Calculated properties

Formula & Symmetry & Theory & Remark & Result \\
\hline
Fe$_3$Ge$_2$ & R$\bar{3}$m & r²SCAN+DMFT at 600 K with a fixed double counting & - & DMFT magnetic-ion character of the band-edge states (lesser of the two edge values, 0 if there is no gap or a broad band defines it) 0.00 % \\
F$_4$FeRb & P4/mbm & r²SCAN+U and HSE06 & has imaginary modes & ε$_{inf}$ 2.30; index of refraction (n) 1.52; birefringence δ 0.001; sub-gap reflectivity R 0.042; electronic polarisability 6.70 Å³ per formula unit; ω$_{LO}$,max 621 cm-1 \\